tetragonal calcium zirconate [No. 140]; r²SCAN; distance to the next valence band: 0.00 eV
orthorhombic Hg2S3Zn [No. 36]; r²SCAN; distance to the next valence band: 0.00 eV
orthorhombic Bi2CaO4 [No. 74]; r²SCAN; distance to the next valence band: 0.44 eV
trigonal Bi2Cs2Ga2O7 [No. 164]; r²SCAN; distance to the next valence band: 0.00 eV
triclinic C13H9ClO2 [No. 2]; r2SCAN+rVV10; distance to the next valence band: 0.00 eV
rhombohedral AcKSeTe [No. 160]; r2SCAN+rVV10; distance to the next valence band: 0.00 eV
trigonal HgIInSe [No. 156]; r2SCAN+rVV10; distance to the next valence band: 0.37 eV
monoclinic MgS2Zn [No. 8]; r²SCAN; distance to the next valence band: 0.00 eV
monoclinic AgCa2LaSe4 [No. 10]; r2SCAN+rVV10; distance to the next valence band: 0.05 eV
Mg3P2 [P42/nmc]; r²SCAN; distance to the next valence band: 0.00 eV
KNaTl2I4 [P2/m]; r2SCAN+rVV10; distance to the next valence band: 0.42 eV
monoclinic C16H14NPS2 [No. 7]; r2SCAN+rVV10; distance to the next valence band: 0.00 eV
orthorhombic MgSe4Y2 [No. 62]; r2SCAN+rVV10; distance to the next valence band: 0.01 eV
cubic As4GeS8 [No. 216]; r²SCAN; distance to the next valence band: 0.00 eV
Li2Mo4O13 [P-1]; r²SCAN; distance to the next valence band: 0.03 eV
Cs2NaGaP2 [Ibam]; r2SCAN+rVV10; distance to the next valence band: 0.03 eV